crystal	symmetry	case	method	result
tetragonal ZrCr4P2 (zirconium chromium phosphide)	P4_2/mnm	double counting: fixed, kelvin: 600	PBEsol+DMFT at 600 K with a fixed double counting, paramagnetic	charge gap of the paramagnetic DMFT solution 0.0 eV; m*/m_band (DMFT) 1.5; γ per formula unit (DMFT) 18.5 mJ/(mol K²); largest long-lived local moment of the paramagnet along a single axis from dynamical mean-field theory 0.4 μB; largest equal-time local moment along one axis in DMFT 2.07 μB
monoclinic intermetallic Mg5Cd	C2/m	neutral Cd_i center, 36-atom supercell	GGA-PBE	DOS near EF (about ±0.4 eV) 0.368 states/eV per atom
UBC	Pnma	compare: structure	GGA-PBE	DFT-PBE atomic volume 11.83 A^3/atom; formation energy (DFT-PBE) -0.432 eV per atom; max. atomic moment μ_max (PBE) 0.00 μB
rhombohedral WMoN (tungsten molybdenum nitride)	R3m	-	GGA-PBEsol	unit-cell parameter a 2.873 Å; cell length c 14.90 Å; mass per unit volume 13.75 g/cm3; mean nearest-neighbor separation 2.139 Å
T2-MgAl2C2	P-3m1	-	GW (G₀W₀@PBE)	computed bandgap energy 2.45 eV
monoclinic La2Nb2N5F	Cm	-	r2SCANh	formation energy -1.85 eV per atom
cubic K4Cl3F	Pm-3m	-	HSE06@PBE	computed bandgap energy 6.80 eV
CuAlGe2N4	Pc	-	HSE06 hybrid DFT	computed bandgap energy 2.46 eV
monoclinic Ba3Zn2As4 (barium zinc arsenide)	C2/m	-	GGA-PBE	magnetization M 0.00 Bohr magnetons per atom
rhombohedral CoRhF6 (cobalt rhodium fluoride)	R-3	spin-unpolarized	r2SCAN meta-GGA	formation energy -1.96 eV per atom
tetragonal intermetallic CoCuAl2	P4/mmm	-	GGA-PBE	DOS near EF (about ±0.2 eV) 0.513 states/eV per atom; average Fermi velocity 4.281 10⁵ m/s
orthorhombic Cs2FeVO5 (cesium iron vanadium oxide)	Ima2	-	r2SCAN+U	mass per unit volume 4.14 g/cm3; energy above the convex hull of competing phases 45 meV atom⁻¹
tetragonal NaAlGe (sodium aluminum germanide)	P4/nmm	-	optB88-vdW	DOS near EF (about ±0.2 eV) 0.136 states/eV per atom
Li3Cu	Pm-3m	-	PET-OMAD-S (machine-learned potential)	shear modulus (VRH average) 11.89 GPa; aggregate Young's modulus Y (VRH) 31.11 GPa; highest Γ-point phonon frequency of the simulation cell 425.0 cm⁻¹; alloy formation energy referenced to the Fm-3m phases of lithium and copper 66.58 meV atom⁻¹; ν (Hill average) 0.307; isotropic aggregate VP 4.265 km/s
trigonal Rb2PtSi2 (rubidium platinum silicide)	P-3m1	-	SevenNet-l3i5+D3(BJ) (machine-learned potential)	V/N 39.2 A^3/atom
YZnTl	P63mc	-	GGA-PBE	computed bandgap energy 0.00 eV